DFT results

DFT (r2SCAN) gives the 119Sn Mössbauer spectrum of Pt15ZnSn4 [P4/mmm] a mean IS (vs. CaSnO3 or SnO2) of 1.43 mm/s.
MACE-MPA-0 (machine-learned potential) predicts that CuGaSnSe4 [I-4, #82] has a heat of formation of -0.44 eV atom⁻¹.
hybrid DFT (HSE06) predicts that TaW3 [Immm, #71] has a v_t (polycrystal) of 2.658 km/s and a Debye characteristic temperature from elastic data of 349.3 K.
r2SCAN+rVV10 with HSE06 band edges predicts that F on Se's site in chalcopyrite AgInSe2 [I-42d] (in the growth that favours it most) (remark: further charges may be stable) has an E_f(q = +1, E_F = E_VBM) of 0.60 eV, an E_f(q = 0, E_F = E_VBM) of 1.52 eV and an E_f(q = -1, E_F = E_VBM) of 2.65 eV.